Compound & Symmetry & Functional & Absorption threshold for vertical transitions at α = 1 μm⁻¹ [eV] & Calculated absorption edge offset above E$_g$ [eV] & Absorption threshold for vertical transitions at α = 10 μm⁻¹ [eV] & Absorption coefficient at 589 nm from direct transitions [per μm] & Limiting efficiency of a 0.5-micrometre-thick solar cell based on the direct absorption spectrum [%] \\
\hline
Cu$_5$Cr$_2$O$_{18}$P$_4$ & C2 & r2SCAN+U shifted to the HSE06 gap & 2.95 & 0.03 & 3.02 & 0.00 & 5.1 \\
Pb$_2$SrCs$_3$Cl$_9$ & P$\bar{3}$m1 & r2SCAN shifted to the HSE06 gap + SOC & 3.20 & 0.03 & 4.00 & 0.00 & 2.7 \\